First-principles data

compound  symmetry  method  unit-cell volume (Z = 3) [Å³]
NbO  No. 221  SOGGA11  73.62